Computed values

Task: estimate the DFT (r2SCAN) result for Sr4Zr4O11 in P1.
Answer: electron effective mass m* 1.10 m_e